DFT results

Q: What does r²SCAN+rVV10 give for palladium zirconium oxide (Pd2ZrO6) (space group P-31m, #162)?
A: The density is 6.58 g/cm³ and the cohesive energy is 5.10 eV/atom.

Measurements on HfB2 (P6/mmm) find a density of 11.2 g/cm³ (AlB2 type, X-ray density) and a cohesive energy of 494 kcal/mol (derived from formation enthalpy at 298 K).
Q: What does DFT-r2SCAN give for AlB2-type hafnium diboride?
A: The density is 11.21 g/cm³, the energy above competing phases is -271 meV/atom, the cohesive energy is 7.32 eV/atom and the states at Fermi level is 0.09 per eV per atom.

Task: estimate the DFT-r2SCAN result for calcium ruthenium hydride (Ca2RuH4) (space group I4/mmm, #139).
Answer: density 3.47 g/cm³, energy above competing phases 42 meV/atom and states at Fermi level 0.02 per eV per atom

Q: What does r²SCAN+rVV10 give for thallium tungsten bromide (Tl2WBr6) (space group I4/m, #87)?
A: The density is 6.56 g/cm³, the energy above competing phases is -31 meV/atom and the cohesive energy is 3.21 eV/atom.

Measurements on GeTe (R3m) find a cohesive energy of 589 kJ/mol (heats of formation). Measurements on GeTe (rhombohedral, R3m) find a density of 6.19 g/cm³.
Q: What does r²SCAN+rVV10 give for germanium telluride (GeTe) (space group Cmc21, #36)?
A: The density is 5.85 g/cm³ and the cohesive energy is 3.30 eV/atom.

Experiment gives Li2CuO2 (Immm) a density of 3.68 g/cm³ (single crystal, X-ray diffraction).
Q: What does DFT-r2SCAN give for Li2CuO2 (space group P-1)?
A: The density is 3.90 g/cm³ and the cohesive energy is 4.00 eV/atom.

Task: estimate the DFT-r2SCAN result for Ta2VRe intermetallic (space group P4/mmm, #123).
Answer: density 15.55 g/cm³, cohesive energy 7.33 eV/atom and states at Fermi level 1.00 per eV per atom

Q: What does r²SCAN+rVV10 give for Cs2(OH)2·H2O (space group Pmm2)?
A: The density is 3.93 g/cm³, the energy above competing phases is 34 meV/atom and the cohesive energy is 3.51 eV/atom.

Q: What does DFT-r2SCAN give for Sr3MgSiP4 (space group C2)?
A: The density is 3.20 g/cm³, the energy above competing phases is 50 meV/atom and the cohesive energy is 3.89 eV/atom.

Task: estimate the r²SCAN+rVV10 result for cesium sodium beryllium chloride (CsNaBe2Cl6) (space group P1, #1).
Answer: density 2.54 g/cm³, energy above competing phases 17 meV/atom and cohesive energy 3.71 eV/atom

Q: What does r²SCAN+U give for Rb2NiF4 (space group I4/mmm)?
A: The density is 4.43 g/cm³ and the energy above competing phases is -14 meV/atom.

Task: estimate the r²SCAN+rVV10 result for cesium lithium manganese arsenide (CsLiMn2As2) (space group P4/nmm, #129).
Answer: density 4.81 g/cm³, energy above competing phases 6 meV/atom and cohesive energy 3.25 eV/atom